First-principles data

crystal  space group  system  functional  result  expt.
MnK<sub>2</sub>I<sub>2</sub>Br<sub>4</sub>  C2/m  -  r2SCAN+U+rVV10  Mn 3d PDOS at E<sub>F</sub> (states/eV/Mn atom) 0.030; I 5p PDOS at E<sub>F</sub> (states/eV/I atom) 0.21; Br 4p PDOS at E<sub>F</sub> (states/eV/Br atom) 0.062  -
Y<sub>3</sub>BS<sub>2</sub>  Fddd  -  r²SCAN  ρλ along the worst axis 151 ×10⁻¹⁶ Ω m²  -
Au<sub>2</sub>LaSb  Pmmn  -  r²SCAN  number of 5s electrons per antimony atom in filled states 1.7; occupied Sb 5s band center relative to the Fermi level -9.70 eV; number of 5p electrons per antimony atom in filled states 3.6; occupied Sb 5p band center relative to the Fermi level -3.47 eV  -
anatase TiO2  I41/amd  +1.5% shear strain between [001] and [110]  HSE06  average electron effective mass 0.61 m_e  unstrained TiO2 (anatase, I41/amd): electron mass 1 m_e (smallest effective mass, slightly oxygen-deficient)